DFT results

formula; theory; remark; result; measured
InAlP₂(110) contacted by TaN; r2SCAN with HSE06 band edges; "this method failed a lab check: a barrier's change between two contacts on one III–V crystal; this method failed a lab check: a barrier's change between two nitrides or other such compounds on Si or Ge"; "E_c − E_F at the interface 0.77 eV; E_F − E_v at the interface 1.46 eV"; -
AlGaAs₂(110) contacted by HfSi₂; r2SCAN with HSE06 band edges; "this method failed a lab check: a barrier's change between two contacts on one III–V crystal; this method failed a lab check: a barrier's change between two nitrides or other such compounds on Si or Ge"; "E_c − E_F at the interface 0.62 eV; E_F − E_v at the interface 1.12 eV"; -
cubic AlAs(100) covered by orthorhombic PtGe(001); r2SCAN+rVV10 with HSE06 band edges; this method failed a lab check: a barrier's change between two metals on one substrate; "E_c − E_F at the interface 0.96 eV; E_F − E_v at the interface 1.02 eV"; -
rhombohedral GaF₃(0001) covered by orthorhombic Ru₅Si₃(100); r2SCAN+rVV10 with HSE06 band edges; this method failed a lab check: a barrier's change between two metals on one substrate; "E_c − E_F at the interface 2.15 eV; E_F − E_v at the interface 5.61 eV"; -
GaSb(110) contacted by Pd₂Si; r2SCAN with HSE06 band edges; "this method failed a lab check: a barrier's change between two contacts on one III–V crystal; this method failed a lab check: a barrier's change between two nitrides or other such compounds on Si or Ge"; "E_c − E_F at the interface 0.347 eV; E_F − E_v at the interface 0.190 eV"; -
orthorhombic ScAlN₂(100) [wurtzite (11-20)] covered by cubic YPt₃(111); r2SCAN+rVV10 with HSE06 band edges; this method failed a lab check: a barrier's change between two metals on one substrate; "E_c − E_F at the interface 2.05 eV; E_F − E_v at the interface 2.16 eV"; -
Ru(0001) bonded to ZnWO₄(010); r2SCAN+rVV10 with HSE06 band edges; -; E_c − E_F at the interface 0.53 eV; -
orthorhombic BaBr₂(001) covered by hexagonal Zn(0001); r2SCAN+rVV10 with HSE06 band edges; this method failed a lab check: a barrier's change between two metals on one substrate; "E_c − E_F at the interface 2.49 eV; E_F − E_v at the interface 2.70 eV"; -
GaP(001) contacted by Lu; r2SCAN with HSE06 band edges; "this method failed a lab check: a barrier's change between two contacts on one III–V crystal; this method failed a lab check: a barrier's change between two nitrides or other such compounds on Si or Ge"; "E_c − E_F at the interface 0.78 eV; E_F − E_v at the interface 1.45 eV"; -
Si(001) contacted by BaSi, with Er segregation; r2SCAN with HSE06 band edges; "this method failed its lab check; 4f levels left out"; "E_c − E_F at the interface 0.19 eV; E_F − E_v at the interface 0.93 eV"; -
palmierite-type Sr₃V₂O₈(0001) covered by hexagonal Ta₂AlC(0001); r2SCAN+rVV10 with HSE06 band edges; this method failed a lab check: a barrier's change between two metals on one substrate; "E_c − E_F at the interface 0.43 eV; E_F − E_v at the interface 4.80 eV"; -
β-Ga₂O₃(001) contacted by Pt; r2SCAN with HSE06 band edges; this method failed its lab check; "E_c − E_F at the interface 1.49 eV; E_F − E_v at the interface 2.69 eV"; Pt on Ga2O3 (β): Schottky barrier for electrons = 1.04 eV (298 K, Pt/Au contact on bulk crystal)